First-principles data

Ni3CoSn3 (Cm) | PBEsol | formation energy: -0.07 eV/atom